Computed values

NiSmNaO₄ (I4mm) | r²SCAN | volume of the unit cell (14 atoms): 158.6 Å³ | volume per atom: 11.33 Å³
ScSCl (P2₁/m) | rev-vdW-DF2 | volume of the unit cell: 138.7 Å³ | number of formula units Z: 2
Al₃Fe₂ (P3̄m1) | EAM (force field) | volume of the unit cell: 80.36 Å³ | number of formula units Z: 1
Mn₃Ca₄O₉ (Cm) | r²SCAN | volume of the unit cell (32 atoms): 377.9 Å³
HfRb₂Cl₂I₄ (C2/m) | r²SCAN | volume of the unit cell (18 atoms): 695.1 Å³ | volume per atom: 38.62 Å³
PtCu (Pmma) | EAM (force field) | volume of the unit cell (Z = 2): 50.85 Å³
LaIr2 (Fd-3m) | rMS-RPBEl | volume of the unit cell: 449.5 Å³ | number of formula units Z: 8
LaRhGa (C2/m) | GGA-PBEsol | volume of the unit cell (Z = 4): 247.9 Å³